Computed values

[DFT-r2SCAN] CuFeS4 (space group P2/m): interband contribution to ε2 at 3 eV = 9.9, interband contribution to ε2 at 5 eV = 7.0
[r2SCAN + spin-orbit coupling] monoclinic PbGe(PO4)2 (space group C2/c), hole carriers: Seebeck coefficient α for a doping density of 1e+18/cm³ at 900 K = 752 μV/K, Seebeck coefficient α for a doping density of 1e+19/cm³ at 900 K = 554 μV/K, Seebeck coefficient α for a doping density of 1e+20/cm³ at 900 K = 356 μV/K, Seebeck coefficient α for a doping density of 1e+21/cm³ at 900 K = 169 μV/K
[DFT-r2SCAN] orthorhombic Ba4InIrO8 (space group Cmmm), (111) face, terminated by O over 2 Ba: surface energy σ = 0.9 J m⁻²
[DFT-r2SCAN] monoclinic Ti4MoBi (space group C2/m): K0 = 130 GPa
[DFT-r2SCAN] tetragonal Ni4Zn3Al (space group P4/mmm): width of the hyperbolic frequency range = 0.00 eV, average interband ε₂ between 800 and 2500 nm = 20
[DFT-r2SCAN] GaAsO4 (space group C2221): K0 = 19 GPa
[DFT-PBEsol] CsO3Cl (space group R3m): lowest Γ-point phonon frequency excluding acoustic modes (imaginary reported as negative) = 71.37 cm-1
[DFT-HSE06] cubic NbRuMo2 (space group F-43m): volume per atom = 15 Å³ per atom